Simulation summary

| Compound | Symmetry | Case | Functional | Remark | Result |
|---|---|---|---|---|---|
| Co1 Ga1 Sn1 | C2/m | - | r2SCAN meta-GGA | - | Fermi-level DOS including spin-orbit effects 0.35 per eV per atom |
| MnAu3 | I4/mmm | - | r2SCAN meta-GGA | - | Mn 3d projected DOS at the Fermi level (states/eV per Mn atom) 0.31; Au 5d projected DOS at the Fermi level (states/eV per Au atom) 0.084 |
| Cu10 S13 Te4 | Cm | Cu$_\text{i}$ defect | r2SCAN with HSE06 band edges | - | (+/0) level relative to the valence band maximum 0.98 eV; (+/0) level's depth below the conduction band minimum 0.27 eV; (0/−) level relative to the valence band maximum 1.06 eV; (0/−) level's depth below the conduction band minimum 0.19 eV |
| FePtGa | P63/mmc | - | r2SCAN meta-GGA | - | largest atomic magnetic moment 3.17 Bohr magnetons; net magnetization 0.85 T; spin polarization ratio at the Fermi energy (absolute value) 47 %; energetic preference for ferromagnetism over the lowest-lying alternative ordering 39 meV per magnetic atom |
| (SnO$_2$)$_{0.795}$(Al$_2$O$_3$)$_{0.205}$ glass | - | - | r2SCAN with HSE06's shift | a learned potential made the glass | n (λ = 633 nm) 1.953 |
| Al1 Ba2 Ga2 | C2/m | - | r2SCAN meta-GGA | - | 400–700 nm absorption cross section per volume of a sphere in water in the small-particle limit 14 μm²/μm³; 700–1350 nm absorption cross section per volume of a sphere in water in the small-particle limit 4.9 μm²/μm³ |
| WO3 | P-421m | interstitial H, in the growth that favours it most | r2SCAN with HSE06 band edges | The perfect crystal gains by a distortion that a defect or a carrier set off in another calculation, so it is probably unstable at 0 K, and these numbers are for the undistorted form | formation energy (E$_F$ = E$_g$/2) -1.04 eV |
| Cl6 K1 Np1 Sn1 | P-31c | - | r2SCAN+rVV10 | - | net magnetization 0.16 T |
| Ba1 Cr1 O4 Rb1 | Pnma | - | HSE06 hybrid DFT | - | calculated smallest direct gap 2.15 eV |
| C1 Sc8 Se3 Te3 | R-3m | - | r2SCAN meta-GGA | - | elastic constant C$_{11}$ 119 GPa; elastic constant C$_{12}$ 33.9 GPa; elastic constant C$_{13}$ 39.2 GPa; elastic constant C$_{33}$ 115 GPa; elastic constant C$_{44}$ 47.9 GPa; elastic constant C$_{14}$ -13.5 GPa |
| Ag2 In1 Se4 Sr1 | I-42m | - | r2SCAN+rVV10 | - | lightness in the CIE L*a*b* color space 59; CIELAB a* -3; CIELAB yellow-blue coordinate b* -2; CIELAB chroma C* 4 |
| Pt(110) deposited on LaTaO$_4$(100) | - | - | r2SCAN+rVV10 | this method failed a lab check: work of separation | work per unit area to separate the interface into two free surfaces 1.75 J/m² |